Simulation summary

Calculations on C21H14NOP in P21 with r²SCAN+rVV10 yield an E$_{hull}$ of 221 meV atom⁻¹, a cohesion energy of 5.42 eV per atom and a mass density of 1.39 g cm⁻³. With DFT (PBEsol), we obtain for PbSnO$_{3}$ in I4/mcm, tetragonal a formation energy of -1.47 eV per atom. With DFT (r2SCAN), we obtain for a (100)-oriented LaIr$_{2}$GaP surface in P4/nmm, tetragonal (LaIr$_{2}$GaP-terminated, with LaIr$_{2}$GaP beneath) a surface formation energy of 1.12 J/m². Calculations on Mo$_{3}$N$_{2}$Cl$_{11}$ in Pca2$_{1}$, orthorhombic with r²SCAN+U+rVV10 yield a formation energy of -0.71 eV per atom. Calculations on Na$_{2}$BaPbCl$_{6}$ in R3, rhombohedral with DFT (r2SCAN) yield a r²SCAN bandgap excluding SOC of 4.58 eV. With r²SCAN+rVV10 with HSE06 band edges, we obtain for P6$_{3}$/mmc BaAgSb(10-12) grown on P4$_{2}$/mnm SnO$_{2}$(100) a valence band step from SnO$_{2}$ to BaAgSb of 3.73 eV and a conduction band step from SnO$_{2}$ to BaAgSb of 1.23 eV. Calculations on Ti$_{2}$PdAl in P4/mmm, tetragonal with DFT (r2SCAN) yield a largest sphere-integrated spin magnetic moment of 0.70 μB. Calculations on Au3Li in Pm-3m with DFT (r2SCAN) yield a lowest ω$_{opt}$(Γ) (< 0 if imaginary) of 84.76 1/cm, a dimensionless electron–phonon coupling λ$_{el}$-ph of 0.293 and an electron mean free path λ (300 K) of 18.14 nm. With hybrid DFT (HSE06), we obtain for La$_{3}$AlSe$_{6}$ in Cmc2$_{1}$, orthorhombic a calculated direct band gap of 2.62 eV and a calculated SOC-corrected band gap of 2.59 eV. Calculations on Pu(BH$_{4}$)$_{3}$ in Fm-3c, cubic with DFT (r2SCAN) yield an E$_{hull}$ of 0.0 meV atom⁻¹, a cohesion energy of 3.40 eV per atom, a mass density of 2.66 g cm⁻³ and an E$_{form}$ (SOC) of -0.283 eV per atom. With DFT (r2SCAN), we obtain for FrPbSn in P4/nmm, tetragonal a λ$_{dip}$ (reflectance) of 620 nm and a R at the reflectance dip of 31 %. Calculations on the fluorine 1s core state in CrF$_{3}$ in R-3c, rhombohedral (reference: LiF, in space group 225) with DFT (r2SCAN) yield a core-level binding energy shift of 1.87 eV, an initial-state component of the XPS chemical shift of 3.06 eV and a final-state part of the XPS binding energy shift of -1.19 eV. Calculations on V$_{2}$CrRh in P4/mmm, tetragonal with DFT (r2SCAN) yield a Curie temperature (Tc) of 1590 K, a magnetic ordering temperature in the mean-field approximation of 2320 K, a Θ$_{CW}$ of -3400 K and a spin-wave bandwidth of 840 meV. Calculations on MgAu$_{2}$Bi in P4/mmm, tetragonal with DFT (r2SCAN) yield a stiffness coefficient c$_{11}$ of 99.1 GPa, a stiffness coefficient c$_{12}$ of 74.3 GPa, a stiffness coefficient c$_{13}$ of 76.3 GPa, a stiffness coefficient c$_{33}$ of 102 GPa, a stiffness coefficient c$_{44}$ of 25.2 GPa and a stiffness coefficient c$_{66}$ of 22.7 GPa. With DFT (r2SCAN), we obtain for Fe$_{2}$Ni$_{3}$Pd$_{4}$ in C2/m, monoclinic a V/N of 13.0 A^3/atom. With r²SCAN+U, we obtain for LuCrO$_{4}$ in I4$_{1}$22, tetragonal an average atomic basin volume of lutetium from Bader analysis of 11.4 Å³, an average atomic basin volume of chromium from Bader analysis of 7.5 Å³ and an average atomic basin volume of oxygen from Bader analysis of 14.2 Å³. With DFT (r2SCAN), we obtain for VPd$_{2}$Au$_{6}$ in C2/m, monoclinic a shear modulus μ of 39.0 GPa, a Young's modulus of elasticity of 108 GPa, a Poisson's ratio of 0.38, a mass density of 16 g cm⁻³, a bulk modulus B of 155 GPa and a universal anisotropy factor A$_{U}$ of 0.74. With DFT (r2SCAN), we obtain for Na3Mg2Hf2O6N in C2/m a total magnetic moment per atom of 0.00 μB per atom. Calculations on CdIn$_{4}$P$_{4}$Se in R3m, rhombohedral with M08-HX yield a calculated band gap of 3.39 eV. Calculations on Sr2Ir3 in Cmce with DFT (r2SCAN) yield a formation energy of -0.33 eV per atom. Calculations on La2STeH2 in P-3m1 with DFT (PBEsol) yield a static dielectric constant κ of 15.1. With DFT (r2SCAN), we obtain for Zr$_{2}$VCo$_{2}$ in Immm, orthorhombic an incompressibility of 165 GPa. With HSE06+BSE, we obtain for GaVO$_{4}$ in P2/c, monoclinic (fixed GaTaO$_{4}$ cell) a binding energy of the first direct exciton of 0.327 eV and a first bright exciton energy E$_{X}$ of 2.393 eV. Calculations on Im-3m Ta(110)/P2$_{1}$2$_{1}$2$_{1}$ BeO$_{2}$H$_{2}$(001), fit 3 with r²SCAN+rVV10 (remark: this method failed a lab check: work of separation) yield a work of separation of 1.47 J/m².